First-principles data

We ran DFT (PBEsol) on GaYF$_{6}$ (space group Fm$\bar{3}$m, no. 225) and found that its Voigt-Reuss-Hill Poisson ratio ν$_{VRH}$ is 0.318, its longitudinal acoustic velocity (polycrystalline average) is 6.580 km/s, its transverse wave speed c$_{T}$ in a polycrystalline solid is 3.397 km/s and its Debye temperature from elastic constants is 443.4 K. We ran optB86b-vdW on ZnRhSr (space group Imma, no. 74) and found that its density of states N(E) averaged over approximately E$_{F}$ ± 0.2 eV is 0.476 states/eV per atom. We ran r2SCAN+rVV10 with HSE06 band edges on a Sb dopant on a Te site (Sb$_\text{Te}$) in InSiTe$_{3}$ (space group C2/m, no. 12) (site 8j at 0.24 0.17 0.74, in the growth that favours it most) and found that its formation energy (charge +1, Fermi level at VBM) is 0.73 eV, its formation energy (charge 0, Fermi level at VBM) is 1.08 eV and its formation energy (charge -1, Fermi level at VBM) is 1.51 eV. When a Hg dopant on a Sb site (Hg$_\text{Sb}$) in SnSb$_{2}$Te$_{4}$ (space group R$\bar{3}$m, no. 166) (1 in 8) is calculated with r2SCAN+rVV10, the lattice constant a is 4.321 Å, the unit-cell edge length c is 41.72 Å, the mean dopant-site bond length (CN = 6) is 3.223 Å and the change in cell volume per atom is -1.416 %. We ran DFT (r2SCAN) on GaMgSc$_{2}$ (space group Fm$\bar{3}$m, no. 225) and found that its plasma frequency is 3.01 eV, its root-mean-square Fermi velocity is 3.24 ×10⁵ m/s and its product of resistivity and mean free path is 18.5 ×10⁻¹⁶ Ω m². We ran DFT (r2SCAN) on GaCo$_{6}$Fe$_{5}$ (space group Immm, no. 71) and found that its mean formation energy of a set of vacancies is 1.74 eV. When a Zr dopant on a La site (Zr$_\text{La}$) in a-O$_{60}$La$_{40}$ (mean over sites) is calculated with DFT (r2SCAN) (remark: the same calculation in HSE06 failed its lab check; a learned potential made the glass), the (1+/0) thermodynamic transition level above the valence band edge is 3.44 eV, the (0/1−) thermodynamic transition level above the valence band edge is 3.44 eV and the (1+/1−) thermodynamic transition level above the valence band edge is 3.44 eV. When C6H2Cl2O4 (space group P21/c) (+1% biaxial strain in the (001) plane) is calculated with r2SCAN+D3(BJ), the hole conductivity effective mass (directional harmonic mean) is 2.937 m_e, the strain-induced change in total energy is 0.235 meV/atom and the ⟨σ$_{∥}$⟩ (tension positive) is 0.244 GPa.